According to r²SCAN+U+rVV10, Br6Rb2V (Immm) has a unit cell volume of 552.2 Å³, a number of atoms in the cell of 18 and a volume per atom of 30.68 Å³.
According to DFT-LDA, lautite (CuAsS) (Pnma) has a unit cell volume of 220.9 Å³ and a number of atoms in the cell of 12.
At the PBE+D3(BJ) level, ordered Al0.5Ga0.5N (P-6m2) shows a conventional cell volume (4 atoms) of 60.40 Å³ and a volume per atom of 15.10 Å³.
At the SevenNet-l3i5 (machine-learned potential) level, BeCd7S7Se (R3m) shows a conventional cell volume (hexagonal axes, Z = 3) of 1207 Å³.
According to r²SCAN+rVV10, HNOSn (R3m) has a cell volume V (hexagonal axes, Z = 3) of 135.7 Å³.
At the PET-OMat-S (machine-learned potential) level, K2O6WZr (P4/mmm) shows a cell volume (Z = 1) of 137.5 Å³.
According to r²SCAN+U, BaCuO2 (I4_1/amd) has a unit cell volume of 529.3 Å³ and a number of atoms in the cell of 32.
According to PBE+D3, cubic AlLaO3 (Pm-3m) has a volume of the unit cell (5 atoms) of 54.80 Å³ and a volume per atom of 10.96 Å³.